Within PBEsol, In2Mg3O6 (R3m, No. 160) (remark: without LO-TO splitting) is found to have a highest Γ-point phonon frequency of 677 cm^-1. Within r2SCAN, Al2GaPd8 (C2/m, No. 12) is found to have a resistivity–mean free path product along the worst axis of 15.5 ×10⁻¹⁶ Ω m².